First-principles data

| formula | space group | method | absorption cross section per unit volume of a small sphere in water from 400 to 700 nm [μm²/μm³] | absorption cross section per unit volume of a small sphere in water from 700 to 1350 nm [μm²/μm³] |
|---|---|---|---|---|
| Sc2InSn3 | I41/amd | DFT-r2SCAN | 13 | 4.2 |
| rhombohedral Mo7V | R-3m | DFT-r2SCAN | 9.4 | 3.9 |